Calculated properties

formula	symmetry	system	functional	remark	result	experiment
Nb2WMo8	C2/m	-	r2SCAN meta-GGA	-	orbital-resolved DOS at E_F for Nb 4d (eV⁻¹ per Nb atom) 0.39; orbital-resolved DOS at E_F for W 5d (eV⁻¹ per W atom) 0.32; orbital-resolved DOS at E_F for Mo 4d (eV⁻¹ per Mo atom) 0.42	-
LiTiNO	P-6m2	-	DFT-LDA	-	harmonic mean of the directional hole effective masses 1.099 m₀; G_H 74.01 GPa; isotropic Young's modulus in the Voigt–Reuss–Hill (VRH) scheme 197.4 GPa; C11 265.8 GPa; C12 217.2 GPa	-
Cs3Ag2BaBr9	P-3m1	-	r2SCAN+rVV10	-	width of the photon-energy range with hyperbolic dispersion 0.00 eV; average interband dielectric loss factor ε″ over the 800–2500 nm band 6.1	-
CdMn3Ti2O8	C2221	-	r2SCAN+U	-	calculated minimum vertical gap between the valence and conduction bands 1.85 eV	-
Pt4Si	I4/m	-	r2SCAN meta-GGA	-	unscreened Drude ħω_p 5.97 eV; smallest eigenvalue of the unscreened plasma frequency tensor 5.27 eV; lowest-energy plasmon 17.82 eV; plasmonic quality factor −ε_1/ε_2 at 633 nm 0.47; fraction of incident sunlight absorbed by an opaque specimen 35 %; visible transmittance T_vis at a film thickness of 10 nm 29 %	-
messelite Ca2Fe(PO4)2·2H2O	-	-	r2SCAN+U	-	energy above the convex hull 0.0 meV/atom; mass per unit volume 3.17 g/cc	density 3.16 g/cm³ (messelite, measured specific gravity)
Pt3Bi4	C2/m	-	r2SCAN meta-GGA	-	minimum Pt–Bi interatomic distance 2.76 Å	-
Ca3AgAu6Ge4	Imm2	-	r2SCAN meta-GGA	-	shear modulus 23.5 GPa; Young's modulus of elasticity 64.9 GPa; Poisson ratio (ν) 0.38; mass per unit volume 10.1 g/cc; incompressibility K 87.7 GPa; A_U 0.66	-
V4O3F9	P1	-	r2SCAN+U	-	electron effective mass along [010] 1.9 m₀	-
Y2Co4Si3P	P4mm	+2% [110] uniaxial strain	PBEsol+DMFT	-	largest local d moment surviving at long times in the paramagnet 0.319 μB; max. d-shell μ_inst 1.389 μB; m*/m_band 1.481	-
Na2YBiTe2Se2	P2/m	-	DFT-LDA	doubtful: it includes the strain energy of another functional's geometry	mixing enthalpy with respect to P2/m Na2YBiSe4 and P2/m Na2YBiTe4 16.91 meV/atom	-
BaCa2Au2	I4/mmm	-	SevenNet-0 (machine-learned potential)	-	average volume per atom 32.6 Å^3/atom	-
Ag2CrTi2S6	C2/m	-	r2SCAN + SOC	-	magnetocrystalline anisotropy K 0.0025 MJ/m³; MAE 0.0033 meV per magnetic atom	-
Y5Sn2Bi2	Cmce	-	r2SCAN+rVV10	-	calculated energy gap 0.00 eV	-
Sc8Ni2Zn	C2/m	-	r2SCAN meta-GGA	-	minimum Sc–Ni interatomic distance 2.54 Å; minimum Sc–Zn interatomic distance 2.95 Å; shortest Sc–Sc distance 3.07 Å	-
InGe2S	P-3m1	-	r2SCAN+rVV10	-	magnetic moment 0.00 μB/atom	-
KCrAlH6	P-6m2	-	r2SCAN + SOC	-	Cr orbital magnetic moment (spin quantization axis along a) -0.016 μB	-
Sc2MgC	R-3m	-	r2SCAN meta-GGA	metallic, and in good metals electrons carry most of the heat	electron thermal conductivity k_e at 300 K (WF law) 30 W/(m·K); B/G 1.54; longitudinal acoustic velocity 6.82 km/s; speed of sound (transverse waves) 4.02 km/s; average sound velocity 4.46 km/s; Debye temperature 495 K; glass limit of κ_lat 1.2 W/(m·K)	-
Mg2Cu3Zn	P63/mmc	-	DFT (PBEsol)	-	mass per unit volume 5.92 g/cc; energy above the convex hull of competing phases -2 meV/atom; density of states at the Fermi level 0.36 per eV per atom	-
Ag2ZnBr4	I-4	-	DFT (PBEsol)	-	min. optical phonon freq. at Γ (imag. as negative) 24.86 cm^-1; ε_∞ (isotropic average) 4.267; long-wavelength refractive index n_∞ averaged over polarisation directions 2.066; refractive index difference n_e − n_o -0.031	-
C14H10Li2O6	P21/c	-	r2SCAN+rVV10	-	occupation n_1s per H atom 0.6; occupied H 1s band center relative to the valence band maximum -6.38 eV; occupation n_2p per C atom 2.6; occupied C 2p band center relative to the valence band maximum -5.18 eV; occupation n_2p per O atom 4.9; occupied O 2p band center relative to the valence band maximum -4.10 eV	-
Rh5MgAl4	P4/mmm	-	r2SCAN meta-GGA	-	mass per unit volume 7.969 g/cc; avg. NN distance r_NN 2.563 Å; lattice constant a 2.990 Å; lattice parameter c 15.07 Å; average distance from the Mg site to its 14 nearest neighbors 2.822 Å	-
Tl2Cd3F8	C2/m	-	r2SCAN meta-GGA	-	calculated minimum vertical gap between the valence and conduction bands 3.62 eV; calculated E_g (with SOC) 3.46 eV	-
In4AsPSb2	Cm	+1.2% shear strain between [010] and [100]	r2SCAN meta-GGA	-	avg. NN distance r_NN 2.652 Å; shortest P–X distance (X in the first shell) 2.572 Å; maximum first-shell P–neighbour separation r_max 2.628 Å	-